Simulation summary

Crystal  Space group  Case  Method  Result
AsGa2AlN4  P-4m2  at 12 GPa  DFT (LDA)  calculated Eg 0.00 eV
In2RbBrCl2  Immm, No. 71  -  optB86b-vdW  density ρ 3.74 g/cm3; formation energy with respect to competing phases 47 meV/atom
MoSnSe4  -  two-dimensional structure, +2.4% uniaxial strain in its plane, at right angles to a shortest lattice vector  DFT (r2SCAN)  vacuum work function 5.60 eV
ZrIn2Br6  I4/m, No. 87  -  r2SCAN+rVV10  V/N 31.4 Å3/atom
Mn2MgP2  P21/m, No. 11  -  r2SCAN+rVV10  density ρ 3.64 g/cm3; formation energy with respect to competing phases 81 meV/atom; E_coh 3.75 eV/atom
Tl2Yb3H2  I4/mmm, No. 139  -  DFT (r2SCAN)  net magnetic moment μ 0.00 μB/atom
NbWMoNi  F-43m  -  DFT (r2SCAN)  K0 241 GPa
Cr2CuO7  C2/c, No. 15  -  r2SCAN+U  V/N 15.3 Å3/atom
AlTlO2  R32, No. 155  -  DFT (r2SCAN)  density ρ 7.36 g/cm3; formation energy with respect to competing phases -13 meV/atom; E_coh 5.17 eV/atom
Sc2LuO3Cl3  Pmmn, No. 59  -  r2SCAN+rVV10  ΔHf -3.34 eV/atom
TlLiCl2  Cmcm, No. 63  -  hybrid DFT (HSE06)  calculated Eg 4.19 eV
Ga3Pd2La  P6/mmm, No. 191  -  anisotropic Eliashberg theory in PBEsol  anisotropic Eliashberg Tc 1.6 K